r2SCAN predicts that RuCaSb₂ in P4/nmm has a N(E_F) including spin-orbit coupling of 0.46 per eV per atom.